Q: What does r2SCAN + SOC give for stannite copper cadmium germanium sulfide (remark: The undoped crystal's own electrons and holes change the coefficient by 10 μV/K or more up to 10¹⁹ per cm³ at 900 K, and the second set's often at heavier doping and lower temperature too. Those values hang on the gap, and on giving electrons and holes the same relaxation time. r2SCAN usually makes a gap too narrow. HSE06 gives these bands a gap of 1.60 eV)?
A: The thermopower of the undoped material at 600 K assuming DOS-proportional scattering is -598 uV/K and the thermopower of the undoped material at 900 K assuming DOS-proportional scattering is -382 uV/K.

Task: estimate the r2SCAN + SOC result for SrY2S4 [Cmcm].
Answer: thermopower of the undoped material at 900 K assuming DOS-proportional scattering -903 uV/K

Q: What does r2SCAN + SOC give for BaSn2 [P-3m1] (remark: The undoped crystal's own electrons and holes change the coefficient by 10 μV/K or more up to 10¹⁹ per cm³ at 300 K, up to 10²⁰ at 600 K and up to 10²⁰ at 900 K, and the second set's often at heavier doping and lower temperature too. Those values, of which some even have their sign reversed, hang on the overlap, and on giving electrons and holes the same relaxation time. r2SCAN can close a real gap. HSE06 gives these bands no gap)?
A: The thermopower of the undoped material at 300 K assuming DOS-proportional scattering is 75 uV/K, the thermopower of the undoped material at 600 K assuming DOS-proportional scattering is 68 uV/K and the thermopower of the undoped material at 900 K assuming DOS-proportional scattering is 58 uV/K.

Task: estimate the r2SCAN + SOC result for orthorhombic zinc monoantimonide (remark: The undoped crystal's own electrons and holes change the coefficient by 10 μV/K or more up to 10¹⁹ per cm³ at 600 K and up to 10¹⁹ at 900 K, and the second set's often at heavier doping and lower temperature too. Those values, of which some even have their sign reversed, hang on the gap, and on giving electrons and holes the same relaxation time. r2SCAN usually makes a gap too narrow. HSE06 gives these bands a gap of 0.57 eV).
Answer: thermopower of the undoped material at 300 K assuming DOS-proportional scattering 185 uV/K, thermopower of the undoped material at 600 K assuming DOS-proportional scattering 127 uV/K and thermopower of the undoped material at 900 K assuming DOS-proportional scattering 109 uV/K

Q: What does HSE06 + SOC give for BiInS2 [C2/m]?
A: The thermopower of the undoped material at 300 K assuming DOS-proportional scattering is -4 uV/K, the thermopower of the undoped material at 600 K assuming DOS-proportional scattering is 1 uV/K and the thermopower of the undoped material at 900 K assuming DOS-proportional scattering is 12 uV/K.

Task: estimate the HSE06 + SOC result for Hf2Pd2AlBi [I-42d].
Answer: thermopower of the undoped material at 300 K assuming DOS-proportional scattering -859 uV/K, thermopower of the undoped material at 600 K assuming DOS-proportional scattering -418 uV/K and thermopower of the undoped material at 900 K assuming DOS-proportional scattering -277 uV/K

Q: What does r2SCAN + SOC give for IrAsS4 [C2/m] (remark: The undoped crystal's own electrons and holes change the coefficient by 10 μV/K or more up to 10¹⁹ per cm³ at 600 K and up to 10²⁰ at 900 K, and the second set's often at heavier doping and lower temperature too. Those values, of which some even have their sign reversed, hang on the gap, and on giving electrons and holes the same relaxation time. r2SCAN usually makes a gap too narrow. HSE06 gives these bands a gap of 0.91 eV)?
A: The thermopower of the undoped material at 300 K assuming DOS-proportional scattering is -611 uV/K, the thermopower of the undoped material at 600 K assuming DOS-proportional scattering is -304 uV/K and the thermopower of the undoped material at 900 K assuming DOS-proportional scattering is -201 uV/K.

Task: estimate the HSE06 + SOC result for Ba8Bi4O17 [P1].
Answer: thermopower of the undoped material at 900 K assuming DOS-proportional scattering 71 uV/K

Task: estimate the HSE06 + SOC result for half-Heusler HfRhBi.
Answer: thermopower of the undoped material at 600 K assuming DOS-proportional scattering -534 uV/K and thermopower of the undoped material at 900 K assuming DOS-proportional scattering -332 uV/K

Task: estimate the HSE06 + SOC result for Cu2HgO4 [I4_1/a].
Answer: thermopower of the undoped material at 900 K assuming DOS-proportional scattering -888 uV/K

Task: estimate the HSE06 + SOC result for Ba5As2OS [Cmc21].
Answer: thermopower of the undoped material at 600 K assuming DOS-proportional scattering -185 uV/K and thermopower of the undoped material at 900 K assuming DOS-proportional scattering -213 uV/K

Task: estimate the r2SCAN + SOC result for Pt5AlP [P4/mmm] (remark: The undoped crystal's own electrons and holes change the coefficient by 10 μV/K or more up to 10²⁰ per cm³ at 300 K, up to 10²¹ at 600 K and up to 10²¹ at 900 K, and the second set's often at heavier doping and lower temperature too. Those values, of which some even have their sign reversed, hang on the overlap, and on giving electrons and holes the same relaxation time. r2SCAN can close a real gap. HSE06 gives these bands no gap).
Answer: thermopower of the undoped material at 300 K assuming DOS-proportional scattering -6 uV/K, thermopower of the undoped material at 600 K assuming DOS-proportional scattering 0 uV/K and thermopower of the undoped material at 900 K assuming DOS-proportional scattering 4 uV/K

Q: What does HSE06 + SOC give for Ba4BiPO [I4mm]?
A: The thermopower of the undoped material at 600 K assuming DOS-proportional scattering is -156 uV/K and the thermopower of the undoped material at 900 K assuming DOS-proportional scattering is -126 uV/K.

Task: estimate the HSE06 + SOC result for LiBaAs [P-6m2].
Answer: thermopower of the undoped material at 600 K assuming DOS-proportional scattering -760 uV/K and thermopower of the undoped material at 900 K assuming DOS-proportional scattering -490 uV/K

Task: estimate the r2SCAN + SOC result for CdZnSi2As4 [I-4].
Answer: thermopower of the undoped material at 900 K assuming DOS-proportional scattering -651 uV/K

Q: What does r2SCAN + SOC give for PbBi4Te7 [P-3m1] (remark: The undoped crystal's own electrons and holes change the coefficient by 10 μV/K or more up to 10¹⁹ per cm³ at 300 K, up to 10²⁰ at 600 K and up to 10²⁰ at 900 K, and the second set's often at heavier doping and lower temperature too. Those values hang on the gap, and on giving electrons and holes the same relaxation time. r2SCAN usually makes a gap too narrow. HSE06 gives these bands a gap of 0.07 eV)?
A: The thermopower of the undoped material at 300 K assuming DOS-proportional scattering is -81 uV/K, the thermopower of the undoped material at 600 K assuming DOS-proportional scattering is -93 uV/K and the thermopower of the undoped material at 900 K assuming DOS-proportional scattering is -86 uV/K.

Q: What does r2SCAN + SOC give for ordered CdTe0.8Se0.2 [P3m1] (remark: The undoped crystal's own electrons and holes change the coefficient by 10 μV/K or more up to 10¹⁹ per cm³ at 900 K, and the second set's often at heavier doping and lower temperature too. Those values hang on the gap, and on giving electrons and holes the same relaxation time. r2SCAN usually makes a gap too narrow. HSE06 gives these bands a gap of 0.89 eV)?
A: The thermopower of the undoped material at 300 K assuming DOS-proportional scattering is -838 uV/K, the thermopower of the undoped material at 600 K assuming DOS-proportional scattering is -459 uV/K and the thermopower of the undoped material at 900 K assuming DOS-proportional scattering is -329 uV/K.

Q: What does r2SCAN + SOC give for YTe2 [P4/nmm] (remark: The undoped crystal's own electrons and holes change the coefficient by 10 μV/K or more up to 10²⁰ per cm³ at 300 K, up to 10²¹ at 600 K and up to 10²¹ at 900 K, and the second set's often at heavier doping and lower temperature too. Those values hang on the overlap, and on giving electrons and holes the same relaxation time. r2SCAN can close a real gap)?
A: The thermopower of the undoped material at 300 K assuming DOS-proportional scattering is 6 uV/K, the thermopower of the undoped material at 600 K assuming DOS-proportional scattering is 10 uV/K and the thermopower of the undoped material at 900 K assuming DOS-proportional scattering is 12 uV/K.

Q: What does r2SCAN + SOC give for AgAuCl4 [C2/c] (remark: The undoped crystal's own electrons and holes change the coefficient by 10 μV/K or more up to 10¹⁸ per cm³ at 600 K and up to 10¹⁹ at 900 K, and the second set's often at heavier doping and lower temperature too. Those values, of which some even have their sign reversed, hang on the gap, and on giving electrons and holes the same relaxation time. r2SCAN usually makes a gap too narrow. HSE06 gives these bands a gap of 1.83 eV)?
A: The thermopower of the undoped material at 600 K assuming DOS-proportional scattering is -486 uV/K and the thermopower of the undoped material at 900 K assuming DOS-proportional scattering is -358 uV/K.

Q: What does HSE06 + SOC give for Sn5TeS4 [C2/m]?
A: The thermopower of the undoped material at 900 K assuming DOS-proportional scattering is 38 uV/K.

Q: What does r2SCAN + SOC give for HfZrTiNi3PdAs4 [Pm] (remark: The undoped crystal's own electrons and holes change the coefficient by 10 μV/K or more up to 10²⁰ per cm³ at 300 K, up to 10²¹ at 600 K and up to 10²¹ at 900 K, and the second set's often at heavier doping and lower temperature too. Those values, of which some even have their sign reversed, hang on the overlap, and on giving electrons and holes the same relaxation time. r2SCAN can close a real gap. HSE06 gives these bands no gap)?
A: The thermopower of the undoped material at 300 K assuming DOS-proportional scattering is 17 uV/K, the thermopower of the undoped material at 600 K assuming DOS-proportional scattering is 26 uV/K and the thermopower of the undoped material at 900 K assuming DOS-proportional scattering is 29 uV/K.

Q: What does r2SCAN + SOC give for Y3AlC3 [Pmma] (remark: The undoped crystal's own electrons and holes change the coefficient by 10 μV/K or more up to 10²¹ per cm³ at 300 K, up to 10²¹ at 600 K and up to 10²¹ at 900 K, and the second set's often at heavier doping and lower temperature too. Those values, of which some even have their sign reversed, hang on the overlap, and on giving electrons and holes the same relaxation time. r2SCAN can close a real gap. HSE06 gives these bands no gap)?
A: The thermopower of the undoped material at 300 K assuming DOS-proportional scattering is -3 uV/K, the thermopower of the undoped material at 600 K assuming DOS-proportional scattering is -5 uV/K and the thermopower of the undoped material at 900 K assuming DOS-proportional scattering is -6 uV/K.

Task: estimate the HSE06 + SOC result for Ba2SiTe4 [P2_1/m].
Answer: thermopower of the undoped material at 900 K assuming DOS-proportional scattering 383 uV/K

Q: What does HSE06 + SOC give for MgSiAsP [I2_12_12_1]?
A: The thermopower of the undoped material at 900 K assuming DOS-proportional scattering is -884 uV/K.

Task: estimate the r2SCAN + SOC result for indium triphosphide [R-3m] (remark: The undoped crystal's own electrons and holes change the coefficient by 10 μV/K or more up to 10²¹ per cm³ at 300 K, up to 10²¹ at 600 K and up to 10²¹ at 900 K, and the second set's often at heavier doping and lower temperature too. Those values hang on the overlap, and on giving electrons and holes the same relaxation time. r2SCAN can close a real gap. HSE06 gives these bands no gap).
Answer: thermopower of the undoped material at 300 K assuming DOS-proportional scattering -37 uV/K, thermopower of the undoped material at 600 K assuming DOS-proportional scattering -62 uV/K and thermopower of the undoped material at 900 K assuming DOS-proportional scattering -77 uV/K

Task: estimate the r2SCAN + SOC result for Cd2As3I [C2/c] (remark: The undoped crystal's own electrons and holes change the coefficient by 10 μV/K or more up to 10¹⁸ per cm³ at 900 K, and the second set's often at heavier doping and lower temperature too. Those values hang on the gap, and on giving electrons and holes the same relaxation time. r2SCAN usually makes a gap too narrow. HSE06 gives these bands a gap of 1.44 eV).
Answer: thermopower of the undoped material at 600 K assuming DOS-proportional scattering -858 uV/K and thermopower of the undoped material at 900 K assuming DOS-proportional scattering -606 uV/K

Q: What does r2SCAN + SOC give for YCuHfS4 [Imma] (remark: The undoped crystal's own electrons and holes change the coefficient by 10 μV/K or more up to 10¹⁹ per cm³ at 600 K and up to 10²⁰ at 900 K, and the second set's often at heavier doping and lower temperature too. Those values, of which some even have their sign reversed, hang on the gap, and on giving electrons and holes the same relaxation time. r2SCAN usually makes a gap too narrow. HSE06 gives these bands a gap of 0.99 eV)?
A: The thermopower of the undoped material at 300 K assuming DOS-proportional scattering is -416 uV/K, the thermopower of the undoped material at 600 K assuming DOS-proportional scattering is -242 uV/K and the thermopower of the undoped material at 900 K assuming DOS-proportional scattering is -177 uV/K.

Task: estimate the r2SCAN + SOC result for BaRh2B2 [I4/mmm] (remark: The undoped crystal's own electrons and holes change the coefficient by 10 μV/K or more up to 10²¹ per cm³ at 300 K, up to 10²¹ at 600 K and up to 10²¹ at 900 K, and the second set's often at heavier doping and lower temperature too. Those values hang on the overlap, and on giving electrons and holes the same relaxation time. r2SCAN can close a real gap).
Answer: thermopower of the undoped material at 300 K assuming DOS-proportional scattering 5 uV/K, thermopower of the undoped material at 600 K assuming DOS-proportional scattering 14 uV/K and thermopower of the undoped material at 900 K assuming DOS-proportional scattering 17 uV/K

Q: What does r2SCAN + SOC give for SrRh2Ge2 [I4/mmm] (remark: The undoped crystal's own electrons and holes change the coefficient by 10 μV/K or more up to 10²¹ per cm³ at 300 K, up to 10²¹ at 600 K and up to 10²¹ at 900 K, and the second set's often at heavier doping and lower temperature too. Those values, of which some even have their sign reversed, hang on the overlap, and on giving electrons and holes the same relaxation time)?
A: The thermopower of the undoped material at 300 K assuming DOS-proportional scattering is 3 uV/K, the thermopower of the undoped material at 600 K assuming DOS-proportional scattering is 8 uV/K and the thermopower of the undoped material at 900 K assuming DOS-proportional scattering is 12 uV/K.

Task: estimate the r2SCAN + SOC result for AgCuAl2O4 [P-6m2] (remark: The undoped crystal's own electrons and holes change the coefficient by 10 μV/K or more up to 10¹⁸ per cm³ at 900 K, and the second set's often at heavier doping and lower temperature too. Those values hang on the gap, and on giving electrons and holes the same relaxation time. r2SCAN usually makes a gap too narrow. HSE06 gives these bands a gap of 2.34 eV).
Answer: thermopower of the undoped material at 900 K assuming DOS-proportional scattering -613 uV/K

Task: estimate the HSE06 + SOC result for MgHgSn2P4 [I-4].
Answer: thermopower of the undoped material at 900 K assuming DOS-proportional scattering -722 uV/K

Q: What does HSE06 + SOC give for half-Heusler TiIrAs?
A: The thermopower of the undoped material at 900 K assuming DOS-proportional scattering is -636 uV/K.